First-principles data

Compound; Symmetry; Method; Result
C₁₂H₃₆Br₈N₆O₂Pd₃; P1̄, #2; r2SCAN+rVV10; "electric field gradient Vzz at O -14.1 ×10²¹ V/m²; quadrupole asymmetry parameter for oxygen 0.81; magnitude of CQ(O) 8.72 MHz; highest NQR transition frequency for O 2.38 MHz"
CaSe₂O₅; Pbca, #61; DFT (r2SCAN); "electric field gradient Vzz at Ca -1.28 ×10²¹ V/m²; quadrupole asymmetry parameter for calcium 0.99; magnitude of CQ(Ca) 1.27 MHz; highest NQR transition frequency for Ca 0.243 MHz"
Na₃Ce₃PaS₈; R3̄m, #166; r2SCAN+rVV10; "electric field gradient Vzz at Na -0.094 ×10²¹ V/m²; quadrupole asymmetry parameter for sodium 0.38; magnitude of CQ(Na) 0.237 MHz; highest NQR transition frequency for Na 0.122 MHz"
BaHfAu₂Ga₂; P6̄m2, #187; DFT (r2SCAN); "electric field gradient Vzz at Ba -12.6 ×10²¹ V/m²; quadrupole asymmetry parameter for barium 0.00; magnitude of CQ(Ba) 71.7 MHz; highest NQR transition frequency for Ba 35.8 MHz; quadrupole asymmetry parameter for hafnium 0.00"
tetragonal BiOI; P4/nmm; r2SCAN+rVV10; "electric field gradient Vzz at Bi -9.05 ×10²¹ V/m²; quadrupole asymmetry parameter for bismuth 0.00; magnitude of CQ(Bi) 92.3 MHz; highest NQR transition frequency for Bi 15.4 MHz; electric field gradient Vzz at O -1.21 ×10²¹ V/m²; quadrupole asymmetry parameter for oxygen 0.00"
Cu₂TiF₈; C2/m, #12; r2SCAN+U+rVV10; "electric field gradient Vzz at Cu -20.3 ×10²¹ V/m²; quadrupole asymmetry parameter for copper 1; magnitude of CQ(Cu) 108 MHz; highest NQR transition frequency for Cu 62.4 MHz; electric field gradient Vzz at Ti -2.97 ×10²¹ V/m²; quadrupole asymmetry parameter for titanium 0.18"
Ca₂MgPt₂; Immm, #71; DFT (r2SCAN); "electric field gradient Vzz at Ca -2.40 ×10²¹ V/m²; quadrupole asymmetry parameter for calcium 0.73; magnitude of CQ(Ca) 2.37 MHz; highest NQR transition frequency for Ca 0.480 MHz; electric field gradient Vzz at Mg 2.91 ×10²¹ V/m²; quadrupole asymmetry parameter for magnesium 0.77"
KSn₂Se₄; Cm, #8; r2SCAN+rVV10; "electric field gradient Vzz at K -1.78 ×10²¹ V/m²; quadrupole asymmetry parameter for potassium 0.83; magnitude of CQ(K) 2.60 MHz; highest NQR transition frequency for K 1.44 MHz"